crystal & space group & case & method & remark & result & experiment \\
\hline
zinc-blende InP & F-43m & - & r2SCAN+rVV10 & - & mass density 4.75 g cm⁻³; signed distance to the hull of all other phases (positive above) -251 meV/atom; cohesive energy E$_{c}$ 3.45 eV/atom & density = 4.78 g/cm³ (single crystal, 298 K), cohesive energy = 158.6 kcal/mol \\
ZnAl$_{2}$S$_{4}$ & I-4, No. 82 & - & r2SCAN meta-GGA & without LO-TO splitting & highest phonon wavenumber at q = 0 (without LO–TO splitting) 449 cm-1 & - \\
SnGe$_{5}$ & P1, No. 1 & Sn-site Sb (Sb$_{Sn}$) (site 2 of 2), 1 in 6 & HSE06 hybrid DFT & - & computed HOMO-LUMO energy gap ΔE$_{HL}$ 0.000 eV & - \\
TmVO$_{4}$ & I4$_{1}$/amd, No. 141 & - & r2SCAN meta-GGA & - & shear modulus 58.8 GPa; modulus of elasticity 156 GPa; negative ratio of transverse to axial strain 0.33; mass density 6.15 g cm⁻³; incompressibility K 151 GPa; elastic anisotropy index Aᵁ 2.0 & - \\
Ba2AgPuO6 & I4/m & - & r2SCAN meta-GGA & has imaginary modes & frequency of the most unstable phonon mode -21 cm-1; phonon cutoff frequency 643 cm-1 & - \\
Ni contact to AlN(0001) & - & - & r2SCAN meta-GGA & - & areal energy density of the interface 2.65 J m⁻² & - \\
FeRh6B3 & Cm & - & r2SCAN meta-GGA & - & ρλ along the worst axis 26.0 ×10⁻¹⁶ Ω m²; spin polarization of the current 24 % & - \\
Co$_{0.5}$Fe$_{0.5}$Al & Pm-3m, No. 221 & randomly mixed alloy & r2SCAN meta-GGA & - & ΔH$_{mix}$ 18.6 meV/atom; mixing enthalpy interaction parameter 0.149 eV per shared site; mass density 5.98 g cm⁻³; excess volume over the linear Vegard interpolation between end members -2.5 % & - \\
CaSc$_{2}$O$_{4}$ & Fd-3m, No. 227 & Ca-site La (La$_{Ca}$), in the growth that favours it most & r2SCAN with HSE06 band edges & further charges may be stable & defect formation energy E^f for a mid-gap Fermi level -1.46 eV & - \\
Au2Cu3 & P4/m & Ag substituting for Au, 1 in 12 & r2SCAN meta-GGA & - & a 6.207 Å; unit-cell parameter c 3.621 Å; mean dopant-site bond length (CN = 12) 2.726 Å; relative change in volume per atom -0.088 % & - \\
K$_{2}$AlInO$_{4}$ & P2/m, No. 10 & - & MACE-MPA-0+D3(BJ) (machine-learned potential) & - & heat of formation -2.15 eV/atom & - \\
Rb$_{2}$TlI$_{3}$ & Immm, No. 71 & - & HISS+SOC & - & electron effective mass m* 0.64 m_e & - \\
YCuAl$_{11}$ & C2/m, No. 12 & - & r2SCAN meta-GGA & - & CIELAB lightness L* 92; colour parameter a* 0.00; colour coordinate b* 0.00; CIELAB chroma C* 0.00 & - \\
ScIn$_{2}$Ga$_{2}$N$_{5}$ & Imm2, No. 44 & - & r2SCAN meta-GGA & - & mean atomic volume 13.6 Å^3/atom & - \\
P63/mmc Lu(10-11) on Ia-3d Y3Al5O12(110) & - & - & r2SCAN+rVV10 & - & smallest cross-interface atomic separation 2.09 Å & - \\
ScInS$_{3}$ & Cmc2$_{1}$, No. 36 & vacant Sc site (Va$_{Sc}$) & r2SCAN+rVV10 with HSE06 band edges & further charges may be stable & charge-state transition level (+3/+1) referenced to the VBM 0.01 eV; charge-state transition level (+3/+1) under the CBM 2.67 eV; charge-state transition level (+1/-1) referenced to the VBM 0.75 eV; charge-state transition level (+1/-1) under the CBM 1.92 eV; charge-state transition level (-1/-2) referenced to the VBM 1.19 eV; charge-state transition level (-1/-2) under the CBM 1.48 eV & - \\
Mg3La3Pt2Pd & P-62m & - & SCAN & doubtful: it includes the strain energy of another functional's geometry & heat of formation -0.98 eV/atom & - \\
Ge4C & R3m & +3% biaxial strain in the (0001) plane, other dimensions held & HSE06 hybrid DFT & - & computed band gap 0.00 eV & - \\
Ag$_{2}$HgSiTeS$_{3}$ & Cm, No. 8 & negative charge carriers (e⁻) & r2SCAN+SOC & The undoped crystal's own electrons and holes change the coefficient by 10 μV/K or more up to 10¹⁸ per cm³ at 600 K and up to 10¹⁹ at 900 K, and the second set's often at heavier doping and lower temperature too. Those values hang on the gap, and on giving electrons and holes the same relaxation time. r2SCAN usually makes a gap too narrow. HSE06 gives these bands a gap of 1.09 eV & Seebeck coefficient S at T = 600 K and doping concentration 1e+18 cm⁻³ -379 μV/K; Seebeck coefficient S at T = 600 K and doping concentration 1e+19 cm⁻³ -203 μV/K; Seebeck coefficient S at T = 600 K and doping concentration 1e+20 cm⁻³ -94 μV/K & - \\
La(SeO$_{3}$)F & P2$_{1}$/c, No. 14 & - & r2SCAN meta-GGA & - & valence-band separation E$_{v1}$ − E$_{v2}$ 0.00 eV & - \\
L21 Ru$_{2}$TiSi & - & at 300 K & r2SCAN meta-GGA & - & cutoff frequency for 50% of the phonon heat transport 156 cm-1; cutoff frequency for 90% of the phonon heat transport 266 cm-1 & - \\
CaAl$_{2}$O$_{4}$ & P2$_{1}$/m, No. 11 & O-site N (N$_{O}$), site 2e at 0.14 0.25 0.07 & r2SCAN with HSE06 band edges & further charges may be stable & charge-state transition level (+3/+1) under the CBM 6.50 eV; charge-state transition level (+1/0) referenced to the VBM 1.03 eV; charge-state transition level (+1/0) under the CBM 5.85 eV; charge-state transition level (0/-1) referenced to the VBM 2.40 eV; charge-state transition level (0/-1) under the CBM 4.48 eV & - \\
Li$_{3}$Bi$_{2}$ScS$_{6}$ & C2/m, No. 12 & - & r2SCAN meta-GGA & - & hole effective mass m$_{h}$* at 9° from [100] 0.19 m_e; m$_{h}$* (9° from c*) 0.89 m_e; effective hole mass parallel to b 1.1 m_e & - \\
L10 NiFe & P4/mmm & +1.5% uniaxial strain along [100] & MACE-MPA-0 (machine-learned potential) & - & softest optical mode frequency at q = 0 (negative if unstable) 166.9 cm-1 & - \\